Simulation summary

[r²SCAN+SOC] monoclinic RhAsS4 (space group C2/m) (remark: The undoped crystal's own electrons and holes change the coefficient by 10 μV/K or more up to 10¹⁹ per cm³ at 900 K, and the second set's often at heavier doping and lower temperature too. Those values hang on the gap, and on giving electrons and holes the same relaxation time. r2SCAN usually makes a gap too narrow. HSE06 gives these bands a gap of 1.41 eV): relaxation-time-normalized electrical conductivity of the undoped crystal at 600 K = 0.0019 ×10¹⁸ per Ω m s, relaxation-time-normalized electrical conductivity of the undoped crystal at 900 K = 0.064 ×10¹⁸ per Ω m s
[r²SCAN+SOC] tetragonal indium tin selenide (In2SnSe) (space group I-42d) (remark: The undoped crystal's own electrons and holes change the coefficient by 10 μV/K or more up to 10¹⁹ per cm³ at 300 K, up to 10²⁰ at 600 K and up to 10²⁰ at 900 K, and the second set's often at heavier doping and lower temperature too. Those values, of which some even have their sign reversed, hang on the gap, and on giving electrons and holes the same relaxation time. r2SCAN can close a real gap): conductivity-to-relaxation-time ratio (undoped, a direction, 300 K) = 0.54 ×10¹⁸ per Ω m s, conductivity-to-relaxation-time ratio (undoped, a direction, 600 K) = 1.5 ×10¹⁸ per Ω m s, conductivity-to-relaxation-time ratio (undoped, a direction, 900 K) = 2.8 ×10¹⁸ per Ω m s, intrinsic c-axis conductivity per unit relaxation time (σc/τ) at T = 300 K = 0.98 ×10¹⁸ per Ω m s, intrinsic c-axis conductivity per unit relaxation time (σc/τ) at T = 600 K = 2.2 ×10¹⁸ per Ω m s, intrinsic c-axis conductivity per unit relaxation time (σc/τ) at T = 900 K = 3.7 ×10¹⁸ per Ω m s